Calculated properties

According to PBEsol, hexagonal CuSrSi (P6$_{3}$/mmc, #194) has a lowest optical phonon at the zone centre (negative if imaginary) of 83.85 cm⁻¹.

At the PET-OMat-S (machine-learned potential) level, hexagonal GaTi$_{6}$As$_{2}$ (P$\bar{6}$2m, #189) shows a lowest optical phonon at the zone centre (negative if imaginary) of 99.51 cm⁻¹.